First-principles data

We ran r2SCAN+rVV10 on C14H10Br2N2 in P21/c, No. 14 and found that its mean atoms-in-molecules (AIM) charge on C is 0.07 e, its mean atoms-in-molecules (AIM) charge on H is 0.08 e, its mean atoms-in-molecules (AIM) charge on N is -0.82 e and its mean atoms-in-molecules (AIM) charge on Br is -0.10 e.

We ran r2SCAN on Ni8PtP2 in Cm and found that its mean atoms-in-molecules (AIM) charge on Ni is 0.15 e, its mean atoms-in-molecules (AIM) charge on Pt is -0.65 e and its mean atoms-in-molecules (AIM) charge on P is -0.26 e.

When AlPtRh6 in C2/m, No. 12 is calculated with r2SCAN, the mean atoms-in-molecules (AIM) charge on Rh is -0.28 e, the mean atoms-in-molecules (AIM) charge on Pt is -0.33 e and the mean atoms-in-molecules (AIM) charge on Al is 2.04 e.

When AlCo2Ti3 in P4/mmm, No. 123 is calculated with r2SCAN, the mean atoms-in-molecules (AIM) charge on Ti is 1.14 e, the mean atoms-in-molecules (AIM) charge on Co is -1.30 e and the mean atoms-in-molecules (AIM) charge on Al is -0.83 e.

When Li2S2O6·2H2O in Pnma, No. 62 is calculated with r2SCAN+rVV10, the mean atoms-in-molecules (AIM) charge on Li is 0.92 e, the mean atoms-in-molecules (AIM) charge on H is 0.63 e, the mean atoms-in-molecules (AIM) charge on S is 3.31 e and the mean atoms-in-molecules (AIM) charge on O is -1.37 e.

We ran r2SCAN on Mg3Ba4H14 in P-62m, No. 189 and found that its mean atoms-in-molecules (AIM) charge on Ba is 1.45 e, its mean atoms-in-molecules (AIM) charge on Mg is 1.66 e and its mean atoms-in-molecules (AIM) charge on H is -0.77 e.

When RhCaK2O4 in P2/m, No. 10 is calculated with r2SCAN, the mean atoms-in-molecules (AIM) charge on K is 0.81 e, the mean atoms-in-molecules (AIM) charge on Ca is 1.53 e, the mean atoms-in-molecules (AIM) charge on Rh is 1.49 e and the mean atoms-in-molecules (AIM) charge on O is -1.16 e.

When ZnRh8Y3 in R3m, No. 160 is calculated with r2SCAN, the mean atoms-in-molecules (AIM) charge on Y is 1.70 e, the mean atoms-in-molecules (AIM) charge on Rh is -0.68 e and the mean atoms-in-molecules (AIM) charge on Zn is 0.33 e.

We ran r2SCAN on HfNF in R-3m and found that its mean atoms-in-molecules (AIM) charge on Hf is 2.57 e, its mean atoms-in-molecules (AIM) charge on N is -1.73 e and its mean atoms-in-molecules (AIM) charge on F is -0.83 e.

We ran r2SCAN on Al3AgTl2F12 in R-3m, No. 166 and found that its mean atoms-in-molecules (AIM) charge on Tl is 0.91 e, its mean atoms-in-molecules (AIM) charge on Ag is 0.81 e, its mean atoms-in-molecules (AIM) charge on Al is 2.64 e and its mean atoms-in-molecules (AIM) charge on F is -0.88 e.

When V3CoN in Cmcm is calculated with r2SCAN, the mean atoms-in-molecules (AIM) charge on V is 1.02 e, the mean atoms-in-molecules (AIM) charge on Co is -1.30 e and the mean atoms-in-molecules (AIM) charge on N is -1.76 e.

When GdNi2SiH in Cmcm is calculated with r2SCAN, the mean atoms-in-molecules (AIM) charge on Gd is 1.59 e, the mean atoms-in-molecules (AIM) charge on Ni is -0.47 e, the mean atoms-in-molecules (AIM) charge on Si is -0.17 e and the mean atoms-in-molecules (AIM) charge on H is -0.47 e.